Crystal; Symmetry; Case; Method; Remark; Result
TiO(SO4) (titanium oxide sulfate); Pnma; -; r2SCAN meta-GGA; -; "magnitude of C_Q(S) 1.63 MHz; S NQR frequency ν_NQR (highest line) 0.910 MHz"
Y in place of Ni at the interface of NiSi(001) on Si(001); -; 0.56×10¹⁴ per cm²; r2SCAN meta-GGA; "another sort of site lies lower; the contact is strongly strained; an idealized interface; this method failed its lab check"; dopant energy at the interface relative to that in bulk NiSi -3.17 eV
Zr2TiGa2; Immm; -; r2SCAN meta-GGA; -; "distance between nearest gallium atoms 2.47 angstrom; nearest-neighbour bond length d(Ti–Ga) 2.58 angstrom; nearest-neighbour bond length d(Zr–Ga) 2.90 angstrom"
W2MoTe2Se2S2; P3m1; -; r2SCAN+rVV10; -; "5p orbital population per Te atom (occupied states) 4.1; normalized first moment of the occupied Te 5p projected density of states about the VBM -3.44 eV; 4p orbital population per Se atom (occupied states) 4.2; normalized first moment of the occupied Se 4p projected density of states about the VBM -3.89 eV; 3p orbital population per S atom (occupied states) 4.3; normalized first moment of the occupied S 3p projected density of states about the VBM -4.70 eV"